Task: estimate the r2SCAN, quasi-harmonic to first order result for trigonal zirconium aluminum carbide (ZrAl$_4$C$_4$) in P$\bar{3}$m1.
Answer: mean linear thermal expansion at 300 K by r2SCAN 6.1 10⁻⁶/K, mean linear thermal expansion from 300 to 1000 K by r2SCAN 7.77 10⁻⁶/K, mean Grüneisen parameter at 300 K by r2SCAN 1.38 and thermal pressure coefficient at 300 K by r2SCAN 3.32 MPa/K